First-principles data

When La₃Zn₄Sn₂ (space group C2/m, monoclinic) is calculated with DFT-r2SCAN, the ρλ product along the least favorable axis is 75.8 ×10⁻¹⁶ Ω m². When SrCoGa6 (space group P4/mmm) is calculated with DFT-r2SCAN, the ρλ product along the least favorable axis is 21.6 ×10⁻¹⁶ Ω m². We ran DFT-r2SCAN on Y₃Ti₃Rh₉Si₂ (space group P6̄2m, hexagonal) and found that its ρλ product along the least favorable axis is 99.1 ×10⁻¹⁶ Ω m². When Zr₂NbB₆ (space group P6/mmm, hexagonal) is calculated with DFT-r2SCAN, the ρλ product along the least favorable axis is 10.3 ×10⁻¹⁶ Ω m². We ran r2SCAN+rVV10 on Ni₅AlTe₂ (space group I4/mmm, tetragonal) and found that its ρλ product along the least favorable axis is 110 ×10⁻¹⁶ Ω m². We ran DFT-r2SCAN on CaCr₄S₈ (space group R3̄m, rhombohedral) and found that its ρλ product along the least favorable axis is 102 ×10⁻¹⁶ Ω m² and its degree of spin polarization of the current is 90 %. We ran DFT-r2SCAN on Ca₃Au₄Ge₄ (space group Immm, orthorhombic) and found that its ρλ product along the least favorable axis is 19.4 ×10⁻¹⁶ Ω m². When Ba₆AsTe₂Br₃ (space group C2/m, monoclinic) is calculated with r2SCAN+rVV10, the ρλ product along the least favorable axis is 37.7 ×10⁻¹⁶ Ω m². When Sr₂AgSi₂ (space group C2/m, monoclinic) is calculated with DFT-r2SCAN, the ρλ product along the least favorable axis is 58.7 ×10⁻¹⁶ Ω m². When Ni7Al3 (space group C2/m) is calculated with DFT-r2SCAN, the ρλ product along the least favorable axis is 22.9 ×10⁻¹⁶ Ω m². We ran DFT-r2SCAN on Sc₂ZrP₃ (space group Pnma, orthorhombic) and found that its ρλ product along the least favorable axis is 24.9 ×10⁻¹⁶ Ω m². We ran DFT-r2SCAN on Ca₂Ni₂In (space group C2/c, monoclinic) and found that its ρλ product along the least favorable axis is 30.8 ×10⁻¹⁶ Ω m².